In2GaAl2P5 [Cm] | PET-OMat-S (machine-learned potential) | unit cell volume: 457.6 Å³ | number of atoms in the cell: 20 | volume per atom: 22.88 Å³
IrAlO4 [P-421m] | r2SCAN | unit cell volume: 117.8 Å³ | number of atoms in the cell: 12
Cs2NaSbS4 [I-42m] | r²SCAN+rVV10 | unit cell volume: 501.1 Å³ | number of atoms in the cell: 16
MgSn5Te6 [C2/m] | MACE-MPA-0 (machine-learned potential) | unit cell volume: 764.9 Å³ | number of formula units Z: 2
SrNiTi(PO4)3 [R3] | r²SCAN+U | unit cell volume (hexagonal axes, Z = 6): 1346 Å³ | volume per atom: 12.46 Å³
CaZnIn3 [I4mm] | r2SCAN | unit cell volume: 247.4 Å³ | number of formula units Z: 2 | volume per atom: 24.74 Å³
Ge4SSe3 [Pm] | rev-vdW-DF2 | unit cell volume (8 atoms): 183.6 Å³
ordered SnS0.5Se1.5 [P3m1] | PBE+D3(BJ) | unit cell volume (6 atoms): 148.8 Å³
Rh3Cu2Ag2 [Cmcm] | r2SCAN | unit cell volume: 398.4 Å³ | number of atoms in the cell: 28
Cu2MnIn [Fm-3m] | PBE0 | unit cell volume: 245.6 Å³ | number of formula units Z: 4 | volume per atom: 15.35 Å³
Hf4Sn2SiGeO16 [P-4m2] | PET-OMAD-S (machine-learned potential) | unit cell volume (24 atoms): 288.6 Å³
Hf4Cu4Sn2Si2AsP3 [Fmm2] | SevenNet-0 (machine-learned potential) | unit cell volume: 1056 Å³ | number of atoms in the cell: 64 | volume per atom: 16.50 Å³
K2NaInP2 [Ibam] | PBE | unit cell volume (Z = 4): 673.9 Å³ | volume per atom: 28.08 Å³
HfZr3Pd2 [P4mm] | r²SCAN+SOC | unit cell volume: 118.9 Å³ | number of formula units Z: 1 | volume per atom: 19.81 Å³
K2NaH3Cl6 [C2/m] | PBEsol | unit cell volume (24 atoms): 662.5 Å³
ordered Na0.5Li0.5N3 [P3m1] | r2SCAN | unit cell volume: 110.6 Å³ | number of atoms in the cell: 8
RhPtNiGa [F-43m] | PET-OMat-S (machine-learned potential) | unit cell volume (Z = 4): 218.9 Å³
Zr3Ni2RhGa3 [P-62m] | r2SCAN | unit cell volume: 144.5 Å³ | number of formula units Z: 1
LaRhO3 [Pnma] | vdW-DF3-opt2 | unit cell volume: 250.0 Å³ | number of atoms in the cell: 20 | volume per atom: 12.50 Å³
rock-salt LiCl [Fm-3m] | PBE | unit cell volume (8 atoms): 135.9 Å³
Zr6SnBi2 [P-62m] | PBEsol | unit cell volume: 206.9 Å³ | number of atoms in the cell: 9 | volume per atom: 22.99 Å³
Sc2Hf4TiTaN10 [Cm] | r2SCAN | unit cell volume (Z = 2): 411.1 Å³
Hf3Ti3GeSi2 [P-62m] | PET-OMat-S (machine-learned potential) | unit cell volume: 157.2 Å³ | number of formula units Z: 1
RhGa3 [P42/mnm] | r2SCAN | unit cell volume (Z = 4): 276.5 Å³